## C14H18Fe [P-1]
r²SCAN+rVV10 results
local magnetic moment on Fe: 1.09 μ_B

## USeF [P-6m2]
r2SCAN results
local magnetic moment on U: 2.42 μ_B
local magnetic moment on Se: -0.05 μ_B